Calculated properties

Q: What does r²SCAN give for As1 Sb1 Ti2 Zr2 (space group I4mm)?
A: The unscreened plasma energy of free electrons is 3.30 eV, the least unscreened plasma energy over polarisations is 1.93 eV, the lowest plasmon is 18.02 eV, the sunlight absorbed by an opaque piece is 45 %, the daylight through a 10 nm film is 26 % and the width of hyperbolic range is 0.00 eV.

Task: estimate the r²SCAN result for Ni4 S1 (space group P-42$_{1}$c).
Answer: unscreened plasma energy of free electrons 2.13 eV, least unscreened plasma energy over polarisations 1.96 eV, lowest plasmon 20.94 eV, sunlight absorbed by an opaque piece 45 %, daylight through a 10 nm film 25 % and width of hyperbolic range 0.00 eV

Task: estimate the r²SCAN result for Si2 V5 W1 (space group P-4m2).
Answer: unscreened plasma energy of free electrons 2.94 eV, least unscreened plasma energy over polarisations 2.66 eV, lowest plasmon 21.17 eV, sunlight absorbed by an opaque piece 39 %, daylight through a 10 nm film 14 % and width of hyperbolic range 0.00 eV

Task: estimate the r²SCAN result for Ge2 Mg2 Ru1 (space group C2/m).
Answer: unscreened plasma energy of free electrons 3.46 eV, least unscreened plasma energy over polarisations 2.94 eV, lowest plasmon 16.76 eV, sunlight absorbed by an opaque piece 47 %, daylight through a 10 nm film 30 % and width of hyperbolic range 0.00 eV

Task: estimate the r²SCAN result for Ta2Ni21B6 (space group Fm-3m).
Answer: unscreened plasma energy of free electrons 2.74 eV, sunlight absorbed by an opaque piece 40 %, daylight through a 10 nm film 20 % and mean interband ε2 from 800 to 2500 nm 43

Q: What does r²SCAN give for In3 Pt4 Sb1 Sr2 (space group P-4m2)?
A: The unscreened plasma energy of free electrons is 4.18 eV, the least unscreened plasma energy over polarisations is 2.37 eV, the lowest plasmon is 10.97 eV, the plasmonic quality −ε1/ε2 at 633 nm is 0.88, the sunlight absorbed by an opaque piece is 35 % and the daylight through a 10 nm film is 35 %.

Q: What does r²SCAN give for Al2 Pd2 Pt1 (space group Cmc2$_{1}$)?
A: The unscreened plasma energy of free electrons is 4.71 eV, the least unscreened plasma energy over polarisations is 4.29 eV, the lowest plasmon is 18.40 eV, the plasmonic quality −ε1/ε2 at 633 nm is 0.30, the sunlight absorbed by an opaque piece is 39 % and the daylight through a 10 nm film is 29 %.

Q: What does r²SCAN give for Ag3 Ga5 (space group Pmm2)?
A: The unscreened plasma energy of free electrons is 7.88 eV, the least unscreened plasma energy over polarisations is 6.71 eV, the lowest plasmon is 12.90 eV, the plasmonic quality −ε1/ε2 at 633 nm is 1.9, the sunlight absorbed by an opaque piece is 13 % and the daylight through a 10 nm film is 14 %.

Task: estimate the r²SCAN result for Au1 In4 Zn1 (space group P4/mmm).
Answer: unscreened plasma energy of free electrons 7.09 eV, lowest plasmon 10.92 eV, plasmonic quality −ε1/ε2 at 633 nm 1.1, sunlight absorbed by an opaque piece 21 %, daylight through a 10 nm film 15 % and width of hyperbolic range 0.00 eV

Q: What does r²SCAN give for In8Ga2Bi (space group C2/m)?
A: The unscreened plasma energy of free electrons is 6.73 eV, the least unscreened plasma energy over polarisations is 6.57 eV, the lowest plasmon is 11.26 eV, the plasmonic quality −ε1/ε2 at 633 nm is 1.7, the sunlight absorbed by an opaque piece is 14 % and the daylight through a 10 nm film is 13 %.

Q: What does r²SCAN+rVV10 give for YSnOSe2 (space group P4/nmm)?
A: The unscreened plasma energy of free electrons is 4.17 eV, the least unscreened plasma energy over polarisations is 0.21 eV, the lowest plasmon is 1.70 eV, the interband onset is 1.49 eV, the width of clear window above plasmon is 0.00 eV and the sunlight absorbed by an opaque piece is 60 %.

Task: estimate the r²SCAN result for Sc3RuIn3Sn2 (space group P-62m).
Answer: unscreened plasma energy of free electrons 2.07 eV, least unscreened plasma energy over polarisations 2.02 eV, lowest plasmon 13.51 eV, sunlight absorbed by an opaque piece 49 %, daylight through a 10 nm film 18 % and width of hyperbolic range 0.00 eV

Task: estimate the r²SCAN result for As2 Mg2 Ni1 Pd1 (space group Ibam).
Answer: unscreened plasma energy of free electrons 3.16 eV, least unscreened plasma energy over polarisations 2.58 eV, lowest plasmon 1.70 eV, width of clear window above plasmon 0.00 eV, sunlight absorbed by an opaque piece 53 % and daylight through a 10 nm film 52 %

Q: What does r²SCAN give for Fe1 Ge1 Mn2 (space group F-43m)?
A: The unscreened plasma energy of free electrons is 2.49 eV, the sunlight absorbed by an opaque piece is 46 %, the daylight through a 10 nm film is 21 % and the mean interband ε2 from 800 to 2500 nm is 35.

Q: What does r²SCAN give for Al3 Ni5 (space group Pbam)?
A: The unscreened plasma energy of free electrons is 3.26 eV, the least unscreened plasma energy over polarisations is 2.93 eV, the lowest plasmon is 18.91 eV, the plasmonic quality −ε1/ε2 at 633 nm is 0.36, the sunlight absorbed by an opaque piece is 38 % and the daylight through a 10 nm film is 29 %.

Task: estimate the r²SCAN result for Ag2 Hf1 Sn1 (space group P4/mmm).
Answer: unscreened plasma energy of free electrons 4.32 eV, least unscreened plasma energy over polarisations 3.13 eV, lowest plasmon 12.90 eV, sunlight absorbed by an opaque piece 47 %, daylight through a 10 nm film 24 % and width of hyperbolic range 0.00 eV

Task: estimate the r²SCAN+rVV10 result for Bi1 Mg1 (space group C2/m).
Answer: unscreened plasma energy of free electrons 6.47 eV, least unscreened plasma energy over polarisations 2.26 eV, lowest plasmon 14.44 eV, plasmonic quality −ε1/ε2 at 633 nm 0.16 and sunlight absorbed by an opaque piece 40 %

Q: What does r²SCAN give for YSc4Pt5 (space group P4/mmm)?
A: The unscreened plasma energy of free electrons is 5.75 eV, the least unscreened plasma energy over polarisations is 2.93 eV, the lowest plasmon is 12.15 eV, the plasmonic quality −ε1/ε2 at 633 nm is 0.79, the sunlight absorbed by an opaque piece is 35 % and the daylight through a 10 nm film is 49 %.

Q: What does r²SCAN give for Pt1 Ru4 Y5 (space group P4/mmm)?
A: The unscreened plasma energy of free electrons is 5.36 eV, the least unscreened plasma energy over polarisations is 5.22 eV, the lowest plasmon is 11.59 eV, the plasmonic quality −ε1/ε2 at 633 nm is 0.28, the sunlight absorbed by an opaque piece is 40 % and the daylight through a 10 nm film is 37 %.

Task: estimate the r²SCAN result for B2 N3 Ni2 Y3 (space group I4/mmm).
Answer: unscreened plasma energy of free electrons 3.61 eV, least unscreened plasma energy over polarisations 2.39 eV, lowest plasmon 14.27 eV, sunlight absorbed by an opaque piece 60 %, daylight through a 10 nm film 51 % and width of hyperbolic range 0.00 eV

Q: What does r²SCAN give for La2RhIr3Ga4 (space group P-4m2)?
A: The unscreened plasma energy of free electrons is 3.66 eV, the least unscreened plasma energy over polarisations is 2.84 eV, the lowest plasmon is 13.60 eV, the sunlight absorbed by an opaque piece is 42 %, the daylight through a 10 nm film is 21 % and the width of hyperbolic range is 0.00 eV.

Q: What does r²SCAN give for Ga1 In2 Sn1 (space group Fm-3m)?
A: The unscreened plasma energy of free electrons is 9.44 eV, the lowest plasmon is 12.12 eV, the plasmonic quality −ε1/ε2 at 633 nm is 2.3, the sunlight absorbed by an opaque piece is 11 %, the daylight through a 10 nm film is 11 % and the mean interband ε2 from 800 to 2500 nm is 62.

Q: What does r²SCAN give for Mo4 Nb3 (space group I4/mmm)?
A: The unscreened plasma energy of free electrons is 7.55 eV, the least unscreened plasma energy over polarisations is 7.10 eV, the lowest plasmon is 11.06 eV, the plasmonic quality −ε1/ε2 at 633 nm is 0.11, the sunlight absorbed by an opaque piece is 33 % and the daylight through a 10 nm film is 16 %.

Task: estimate the r²SCAN result for Pd7Bi2SbAs2 (space group I4/mmm).
Answer: unscreened plasma energy of free electrons 4.57 eV, least unscreened plasma energy over polarisations 1.80 eV, lowest plasmon 14.32 eV, plasmonic quality −ε1/ε2 at 633 nm 0.52, sunlight absorbed by an opaque piece 32 % and daylight through a 10 nm film 21 %

Task: estimate the r²SCAN result for Ca2 Pd4 Zn3 (space group Cmce).
Answer: unscreened plasma energy of free electrons 3.67 eV, least unscreened plasma energy over polarisations 3.41 eV, lowest plasmon 10.45 eV, plasmonic quality −ε1/ε2 at 633 nm 0.63, sunlight absorbed by an opaque piece 35 % and daylight through a 10 nm film 34 %

Task: estimate the r²SCAN result for Y2Pt8P (space group Amm2).
Answer: unscreened plasma energy of free electrons 3.74 eV, least unscreened plasma energy over polarisations 3.23 eV, plasmonic quality −ε1/ε2 at 633 nm 0.27, sunlight absorbed by an opaque piece 37 %, daylight through a 10 nm film 21 % and width of hyperbolic range 0.00 eV

Task: estimate the r²SCAN result for Ba1 Cu1 Rh2 (space group R-3m).
Answer: unscreened plasma energy of free electrons 2.71 eV, least unscreened plasma energy over polarisations 0.74 eV, lowest plasmon 6.61 eV, sunlight absorbed by an opaque piece 42 %, daylight through a 10 nm film 25 % and width of hyperbolic range 0.05 eV

Task: estimate the r²SCAN result for Co2 Fe6 N1 (space group I4/mmm).
Answer: unscreened plasma energy of free electrons 3.20 eV, least unscreened plasma energy over polarisations 3.06 eV, lowest plasmon 16.00 eV, sunlight absorbed by an opaque piece 42 %, daylight through a 10 nm film 22 % and width of hyperbolic range 0.00 eV

Q: What does r²SCAN give for Rh1 Zn1 Zr2 (space group P4/mmm)?
A: The unscreened plasma energy of free electrons is 4.43 eV, the least unscreened plasma energy over polarisations is 4.16 eV, the lowest plasmon is 15.29 eV, the plasmonic quality −ε1/ε2 at 633 nm is 0.20, the sunlight absorbed by an opaque piece is 41 % and the daylight through a 10 nm film is 24 %.

Task: estimate the r²SCAN result for Al1 Ce3 (space group P2$_{1}$/m).
Answer: unscreened plasma energy of free electrons 1.72 eV, least unscreened plasma energy over polarisations 1.49 eV, lowest plasmon 12.15 eV, plasmonic quality −ε1/ε2 at 633 nm 0.18, sunlight absorbed by an opaque piece 36 % and daylight through a 10 nm film 17 %

Task: estimate the r²SCAN result for Mo3 Nb1 W2 (space group Cmmm).
Answer: unscreened plasma energy of free electrons 7.23 eV, least unscreened plasma energy over polarisations 7.02 eV, lowest plasmon 10.82 eV, plasmonic quality −ε1/ε2 at 633 nm 0.02, sunlight absorbed by an opaque piece 35 % and daylight through a 10 nm film 15 %

Q: What does r²SCAN+rVV10 give for La1 Te3 (space group Cmcm)?
A: The unscreened plasma energy of free electrons is 5.79 eV, the least unscreened plasma energy over polarisations is 0.58 eV, the lowest plasmon is 15.66 eV, the plasmonic quality −ε1/ε2 at 633 nm is 0.80 and the sunlight absorbed by an opaque piece is 43 %.